Simulation summary

## SrP3 [C2/m], electrons
r2SCAN + SOC results
remark: The undoped crystal's own electrons and holes change the coefficient by 10 μV/K or more up to 10¹⁸ per cm³ at 600 K and up to 10¹⁹ at 900 K, and the second set's often at heavier doping and lower temperature too. Those values hang on the gap, and on giving electrons and holes the same relaxation time. r2SCAN usually makes a gap too narrow. HSE06 gives these bands a gap of 0.96 eV
Seebeck coefficient at 600 K (doping 1e+18 per cm³): -478 μV/K
Seebeck coefficient at 600 K (doping 1e+19 per cm³): -358 μV/K
Seebeck coefficient at 600 K (doping 1e+20 per cm³): -184 μV/K
Seebeck coefficient at 600 K (doping 1e+21 per cm³): -53 μV/K

## VMoNi4 [Pmmn], 2 + 2 superlattice
r2SCAN+rVV10 results
energy of formation: -0.14 eV/atom

## Zr5Sn3Se [P63/mcm]
r²SCAN results
resistivity times mean free path along worst axis: 46.8 ×10⁻¹⁶ Ω m²

## LiPaBr₆ [C2]
r2SCAN+rVV10 results
hole mass (along b): 1.1 m_e
hole mass (at 10° from [101]): 1.4 m_e
hole mass (at 10° from [10−1]): 14 m_e

## TlNdS2 [R-3m], Tl vacancy
r2SCAN+rVV10 with HSE06 band edges results
remark: 4f levels left out
transition level above valence band (0/-1): 0.01 eV
transition level below conduction band (0/-1): 2.15 eV

## Sc₄Co₂PdZn [R3̄m], AFM, alternating (101̄0) planes
GGA-PBEsol results
density of states within about 0.4 eV of the Fermi level: 0.672 states/eV per atom
largest spin moment on one atom: 0.000 μB
energy relative to the ferromagnetic start: -5.13 meV per Co atom

## Tl3SbSe3 [P213]
r2SCAN+rVV10 results
shear modulus: 10.5 GPa
Young's modulus: 27.5 GPa
Poisson ratio: 0.31
density: 7.65 g/cm³
hydrostatic bulk modulus: 24.5 GPa
universal anisotropy index: 0.53

## 3R-AgInO₂, uniaxially strained by -1.2% along [11̄00]
HSE results
lowest optical phonon at the zone centre (negative if imaginary): 81.22 cm⁻¹

## Mn5Co [Cmmm], (110) surface, ending in half a plane of Mn over Mn, Mn and Co
r²SCAN results
moment within spheres of topmost atoms (Mn): 4.06 μB
moment within spheres of topmost atoms (Co): 1.64 μB

## Sc13Hf3 [Amm2]
r²SCAN results
states at Fermi level with spin-orbit coupling: 0.82 per eV per atom
cohesive energy with spin-orbit coupling: 4.38 eV/atom

## Rb₂Cu₂TiS₄ [P4₂/mcm], point defect V_S
r2SCAN with HSE06 band edges results
remark: further charges may be stable
emission width at 300 K (hole capture at charge 0): 0.39 eV

## amorphous SiO₂/predominantly crystalline HfO₂ with an oxide layer of 50% gallium and 50% technetium
r²SCAN results
remark: a learned potential made the glass
threshold shift: -0.066 V
added thickness: 4.043 Å
energy per cation from its crystalline oxide: 0.026 eV